Calculated properties

Calculations on tetragonal iron cobalt magnesium carbide (Fe3Co3Mg2C2) in #99 with DFT (PBEsol) (remark: another spin order may be lower) yield a magnetic moment of 5.08 μB/formula unit.

Calculations on trigonal hafnium chromium carbide (HfCrC) in #156 with DFT (PBEsol) (remark: another spin order may be lower) yield a total magnetic moment of 0.65 μB per formula unit.

Calculations on orthorhombic intermetallic Co3Ni in #62 with DFT (r2SCAN) yield a total magnetic moment per formula unit of 6.17 μB.

With DFT (r2SCAN), we obtain for NiZrTe in P-3m1 a total spin moment of 0.00 μB/formula unit.

Calculations on Mn4Fe2AlPb in I4/mmm with WC (remark: another spin order may be lower) yield a magnetic moment per formula unit of 12.24 μB.

Calculations on orthorhombic sodium fluoride (NaF2) in #71 with DFT (r2SCAN) yield a net moment of 0.00 μB/formula unit.

Calculations on hexagonal Fe6BGe2 in #189 with DFT (r2SCAN) yield a total spin moment per formula unit of 13.73 μB.

With mBEEF, we obtain for V3Mn6Zn2Cd in Cmmm (remark: doubtful; another spin order may be lower) a net moment per formula unit of 14.09 μB.

Calculations on Y2ZnRuO6 in P212121 with DFT (r2SCAN) (remark: the magnetic order is undecided) yield a net moment m per formula unit of 1.0 Bohr magnetons.

Calculations on tetragonal intermetallic Fe3Co3Ni in #107 with DFT (PBEsol) (remark: another spin order may be lower) yield a net magnetic moment of 12.61 μB per formula unit.

With mTASK, we obtain for Ir3Co5 in Pmm2 (remark: another spin order may be lower) a magnetic moment of 11.91 μB per formula unit.

Calculations on tetragonal sodium thallium sulfide (Na5TlS4) in #122 with DFT (r2SCAN) yield a total spin moment of 0.00 μB/formula unit.

Calculations on orthorhombic titanium manganese silicide (Ti3Mn2Si3) in #63 with DFT (r2SCAN) yield a magnetic moment of 0.00 μB/formula unit.

Calculations on Pd4CuGa in Cmmm with DFT (r2SCAN) yield a magnetic moment of 0.00 μB/formula unit.

Calculations on orthorhombic gadolinium bismuth selenide (GdBiSe3) in #62 with r2SCAN+rVV10 yield a net magnetic moment of 0.00 μB per formula unit.

With DFT (r2SCAN), we obtain for HfZrAl5Si in Pmma a total magnetic moment of 0.00 μB/formula unit.